Simulation summary

crystal	space group	theory	result
film of rhombohedral RbIO3 (11-20) on tetragonal AlGaAs2 (112) [zincblende (110)]	-	r²SCAN+rVV10	work of separation 0.598 J/m²; shortest distance across 1.84 Å; interface dipole -1.81 eV
rhombohedral Zr2GeAs	R-3m	r²SCAN	electrons per atom (filled shells, As 4s) 1.5; band centre from the Fermi level (filled shells, As 4s) -11.88 eV; electrons per atom (filled shells, As 4p) 3.8; band centre from the Fermi level (filled shells, As 4p) -3.91 eV
trigonal MgPuBr6	P-31m	r²SCAN+rVV10	calculated least direct gap 0.97 eV; calculated band gap with spin-orbit coupling 1.00 eV
tetragonal NbPd12Al3	P4/mmm	r²SCAN	mean Bader charge (Nb) 1.55 e; mean Bader charge (Pd) -0.55 e; mean Bader charge (Al) 1.69 e
KTl2CrBr6	R-3	HSE06	sizes of the largest moments within atomic spheres (Cr) 2.91 μB
monoclinic Na2CoGeO4	Pc	r²SCAN+U	mean electron mass 0.39 m_e
monoclinic Ca3Ga2N4	C2/c	r²SCAN	strongest infrared line 458 cm-1; strongest infrared line's intensity 1873 km/mol; total infrared intensity 9269 km/mol; highest polar longitudinal frequency 707 cm-1
Rb2PbHgO4	C2	r²SCAN	energy above hull 35 meV/atom; cohesive energy 3.11 eV/atom; density 6.76 g/cm³; formation energy with spin-orbit coupling -1.071 eV/atom